Within r2SCAN+DMFT at 600 K with a fixed double counting, μ-Ta7Fe6 is found to have a magnetic ions' share of the states at the poorer edge of the gap by DMFT, taken as 0 if there is no gap or a wide band sets it of 0.00 %. Within PBEsol+DMFT at 600 K, monoclinic Ba2 K1 Nb2 O9 Ru1 (No. 10) (double counting: following, bands: pbesol, kelvin: 600) is found to have a magnetic ions' share of the states at the poorer edge of the gap by DMFT, taken as 0 if there is no gap or a wide band sets it of 0.00 %.